Calculated properties

DFT-r2SCAN run on intermetallic Sr₃Zn₂Ga (P4/mmm, #123) finished: n(Zn 3d) per atom summed over filled states = 10, occupied Zn 3d band centre relative to E_F = -7.21 eV, n(Ga 4s) per atom summed over filled states = 1.7, occupied Ga 4s band centre relative to E_F = -5.61 eV, n(Ga 4p) per atom summed over filled states = 2.9, occupied Ga 4p band centre relative to E_F = -1.03 eV
DFT-r2SCAN run on titanium molybdenum carbide (Ti₃MoC₄) (I4/mmm, #139) finished: CIELAB lightness L* = 71, a* (CIELAB colour) = 1, yellowness (b*) = -6, chroma (C*_ab) = 6
DFT-r2SCAN run on Ca13Al14 (C2/m), (110) surface finished: WF = 2.83 eV
DFT-HSE06 run on NaAgCl4 (P21/c) finished: computed minimum direct energy gap = 1.89 eV, computed energy gap including spin-orbit interaction = 1.89 eV
PET-MAD-S 1.6 (machine-learned potential) run on kesterite Ag₂ZnSiS₄ finished: single-crystal elastic constant C44 = 15.25 GPa, Hill-averaged Poisson ratio = 0.390, longitudinal wave velocity of the polycrystalline aggregate = 4.348 km s⁻¹, transverse acoustic velocity v_T in polycrystalline form = 1.848 km s⁻¹, Debye temperature (elastic) = 226.1 K
DFT-r2SCAN run on gold indium silicide (Au₄InSi) (P-1, #2) finished: free-carrier plasma frequency = 4.64 eV, rms Fermi velocity ⟨v_F²⟩^(1/2) = 7.82 ×10⁵ m/s, product of electrical resistivity ρ and carrier mean free path λ = 19.2 ×10⁻¹⁶ Ω m², lowest plasma frequency ω_p = 3.84 eV, plasma frequency along the direction where it is highest = 5.22 eV, figure of merit ρλ along the optimal transport axis = 15.6 ×10⁻¹⁶ Ω m²
r²SCAN+rVV10 with HSE06 band edges run on monolayer arsenene in contact with nickel disilicide (111) (remark: the sheet didn't stay whole; this method failed a lab check: a barrier's change between two contacts, against spectra) finished: electron barrier height = 0.892 eV, hole barrier height = 1.213 eV
DFT-r2SCAN run on intermetallic Ir₂Zn₅ (C2/c, #15) finished: ρλ along the worst axis = 31.6 ×10⁻¹⁶ Ω m²
DFT-r2SCAN run on palladium indium selenide (Pd₅InSe) (P4/mmm, #123) finished: electron-phonon interaction constant λ_el-ph = 0.35, relative contribution of the three lowest phonon branches to λ = 32 %, superconducting transition temperature = 0.00 K, anisotropic T_c = 0.17 K, electronic specific heat coefficient γ including electron-phonon enhancement = 11 mJ/(K² mol of formula units), spin-summed density of states at the Fermi energy = 0.52 per eV per atom
r²SCAN+rVV10 run on barium palladium antimonide (Ba₃Pd₂Sb₄) (C2/m, #12) finished: imaginary dielectric function ε_2 (interband only) at 3 eV = 10, imaginary dielectric function ε_2 (interband only) at 5 eV = 6.8
r²SCAN with spin–orbit coupling run on niobium oxydiiodide (C2, #5) (remark: The undoped crystal's own electrons and holes change the coefficient by 10 μV/K or more up to 10¹⁹ per cm³ at 900 K, and the second set's often at heavier doping and lower temperature too. Those values, of which some even have their sign reversed, hang on the gap, and on giving electrons and holes the same relaxation time. r2SCAN usually makes a gap too narrow. HSE06 gives these bands a gap of 1.61 eV) finished: intrinsic thermopower along the most conductive direction at 600 K = -973 uV/K, intrinsic thermopower along the most conductive direction at 900 K = -687 uV/K, thermoelectric power of the undoped crystal along its second-best conducting axis at 600 K = -58 uV/K, thermoelectric power of the undoped crystal along its second-best conducting axis at 900 K = -42 uV/K, thermoelectric power of the undoped crystal along its least conducting principal axis at 600 K = 742 uV/K, thermoelectric power of the undoped crystal along its least conducting principal axis at 900 K = 575 uV/K
r²SCAN+U+rVV10 run on LiVCl4 (P-1) finished: distance to the convex hull = 10 meV/atom, ρ = 2.65 g/cm^3
DFT-r2SCAN run on manganese palladium sulfide (Mn₂Pd₈S) (Immm, #71) finished: Bader partial charge averaged over Mn sites = 0.96 e, Bader partial charge averaged over Pd sites = -0.20 e, Bader partial charge averaged over S sites = -0.32 e
r²SCAN+rVV10 shifted to the HSE06 gap run on hafnium(IV) selenite (R3, #146) finished: n(E ⊥ c) at 589 nm = 1.94, refractive index for 589 nm light polarised parallel to the c-axis = 1.79
vdW-DF-cx run on niobium molybdenum sulfide (Nb₃MoS₈) (R3m, #160), (0001)-plane biaxial strain: +3% finished: computed E_g = 0.00 eV
r²SCAN+rVV10 run on PbSiTe₂ (Pm, #6) finished: modulus of elasticity in shear = 15 GPa, Young's modulus = 40 GPa
DFT-r2SCAN run on Sr4TlSn3 (Pmm2) finished: shortest Sn–Sn distance = 2.97 Å, Tl–Sn nearest-neighbor distance = 3.02 Å, Sr–Tl nearest-neighbor distance = 3.43 Å, Sr–Sn nearest-neighbor distance = 3.46 Å
r²SCAN+rVV10 run on As₂SO₆ (P2₁2₁2, #18) finished: absolute value of eQV_zz/h at the sulfur nucleus = 8.20 MHz, S NQR frequency ν_NQR (highest line) = 4.37 MHz
r²SCAN+U run on nickel iron oxide (Ni₂FeO₃) (C2/c, #15) finished: computed E_g = 1.86 eV
r²SCAN+rVV10 run on strontium lanthanum yttrium selenide (SrLa₂YSe₄) (P2/m, #10) finished: ⟨V_Bader⟩(Sr) = 18.2 Å³, ⟨V_Bader⟩(La) = 23.9 Å³, ⟨V_Bader⟩(Y) = 16.7 Å³, ⟨V_Bader⟩(Se) = 33.9 Å³
DFT-r2SCAN run on gadolinium lutetium oxide (GdLuO₃) (Pnma, #62) finished: C11 = 322 GPa, C12 = 117 GPa, C13 = 113 GPa, C22 = 198 GPa, C23 = 110 GPa, C33 = 269 GPa
r²SCAN+rVV10 run on GdMg₇Hg₂₄PTe₃₁ (R3m, #160) finished: formation energy = -0.37 eV atom⁻¹
r²SCAN+rVV10 run on PtGeS₃ (C2/m, #12) finished: C46 = 0.1 GPa
phonons alone in r²SCAN, at 300 K run on scandium nitride (Sc₂N) (Fd-3m, #227), spin-orbit: if heavy finished: phonon-limited electrical resistivity at 300 K = 41.59 μΩ cm, r2SCAN electron mean free path at 300 K, including any spin-orbit correction = 4.1 nm